Computed values

Crystal	Symmetry	Theory	Remark	Result
L21 VNi2Ga	-	r²SCAN	-	volume of the conventional unit cell 189.5 Å³; number of formula units Z 4
Li2ZnCdAs2	P-4m2	PET-OMAD-S (machine-learned potential)	-	volume of the conventional unit cell (6 atoms) 111.1 Å³
WHfC2 (tungsten hafnium carbide)	R-3m	PET-OMat-S (machine-learned potential)	-	volume of the conventional unit cell (hexagonal axes, 12 atoms) 136.3 Å³
TiNbN2 (titanium niobium nitride)	P3m1	GGA-PBE	-	volume of the conventional unit cell (Z = 1) 50.78 Å³
SnMoSSe3	Pm	r²SCAN+rVV10	-	volume of the conventional unit cell 140.4 Å³; number of atoms in the cell 6; volume per atom 23.40 Å³
Eu2H3I	P-3m1	r²SCAN	-	volume of the conventional unit cell (Z = 1) 110.9 Å³; volume per atom 18.49 Å³
tetragonal germanium phosphide	-	mBEEF	-	volume of the conventional unit cell 71.02 Å³; number of formula units Z 2
ordered W0.8Mo0.2N	Cm	r²SCAN	-	volume of the conventional unit cell (20 atoms) 204.8 Å³
AuPbSb (gold lead antimonide)	F-43m	r²SCAN	-	volume of the conventional unit cell (Z = 4) 329.6 Å³
marshite (copper(I) iodide)	-	GGA-PBEsol	-	volume of the conventional unit cell (Z = 4) 209.9 Å³
Sr2CdO3 (strontium cadmium oxide)	C2/c	r²SCAN	-	volume of the conventional unit cell (Z = 8) 815.0 Å³; volume per atom 16.98 Å³
ScFe2GeC	Cmcm	GGA-PBEsol	doubtful: it relaxed to a cell whose proportions differ from the given one's by over 8%	volume of the conventional unit cell 247.7 Å³; number of formula units Z 4
Ag2PdO2 (silver palladium oxide)	Immm	GGA-PBEsol	-	volume of the conventional unit cell 129.1 Å³; number of atoms in the cell 10
Ba4Cu3O6(CO3)	Imm2	r²SCAN+U	-	volume of the conventional unit cell (Z = 2) 498.4 Å³
Na2ScBiS4 (sodium scandium bismuth sulfide)	P2/m	LDA	-	volume of the conventional unit cell (Z = 1) 167.4 Å³
intermetallic Mn2FeAl2	I4/mmm	r²SCAN	-	volume of the conventional unit cell 131.3 Å³; number of formula units Z 2
Ti2ZnAl3	Cmmm	r²SCAN	-	volume of the conventional unit cell 185.6 Å³; number of atoms in the cell 12
CoFe3Al2O8 (cobalt iron aluminum oxide)	Imm2	r²SCAN+U	-	volume of the conventional unit cell 286.2 Å³; number of atoms in the cell 28; volume per atom 10.22 Å³
GeSc2Te4	R-3m	PET-MAD-S 1.6 (machine-learned potential)	-	volume of the conventional unit cell (hexagonal axes, 21 atoms) 682.7 Å³
Ac2NiCoO6 (actinium nickel cobalt oxide)	P-3m1	r²SCAN+U	-	volume of the conventional unit cell (30 atoms) 362.1 Å³; volume per atom 12.07 Å³
intermetallic Fe2Pt2PdNi	P4mm	PET-OMat-S (machine-learned potential)	-	volume of the conventional unit cell 78.14 Å³; number of formula units Z 1
K2SiP2	Ibam	r²SCAN+rVV10	-	volume of the conventional unit cell 531.6 Å³; number of formula units Z 4; volume per atom 26.58 Å³
In4AsBi3	P-43m	GGA-PBEsol	-	volume of the conventional unit cell (Z = 1) 282.4 Å³; volume per atom 35.30 Å³
In4AlSb2As3	C2	PET-OMat-S (machine-learned potential)	-	volume of the conventional unit cell (20 atoms) 617.6 Å³; volume per atom 30.88 Å³
CdBeSe2 (cadmium beryllium selenide)	I-42d	r²SCAN	-	volume of the conventional unit cell 355.7 Å³; number of atoms in the cell 16
Zn2SSe	P-4m2	GGA-PBEsol	-	volume of the conventional unit cell 82.79 Å³; number of formula units Z 1; volume per atom 20.70 Å³
Ga4C (gallium carbide)	R-3m	MACE-MPA-0 (machine-learned potential)	-	volume of the conventional unit cell (hexagonal axes, 15 atoms) 243.1 Å³; volume per atom 16.21 Å³
BeCd3O4	I-42m	WC	-	volume of the conventional unit cell (16 atoms) 211.3 Å³
ordered Al0.25Ga0.75As	Cm	PET-MAD-S 1.6 (machine-learned potential)	-	volume of the conventional unit cell (16 atoms) 365.8 Å³
Sc2PdGa3	Fmmm	r²SCAN	-	volume of the conventional unit cell 839.0 Å³; number of formula units Z 8; volume per atom 17.48 Å³
Ta2Nb5C3Te8	P-3m1	GGA-PBE	-	volume of the conventional unit cell (Z = 1) 405.5 Å³
KSr2GaTe4 (potassium strontium gallium telluride)	I-42m	HSE	-	volume of the conventional unit cell 544.5 Å³; number of atoms in the cell 16; volume per atom 34.03 Å³